Simulation summary

Ra2CmF8 [C2/m] by r²SCAN → total magnetization 6 μB per formula unit, volume magnetization μ_0M 0.38 T
Sr2CmO4 [Pbam] by r²SCAN → total magnetization 0.00 μB per formula unit